HoBi2O4Cl (P4/mmm) / r²SCAN / splitting of the top two valence bands: 0.63 eV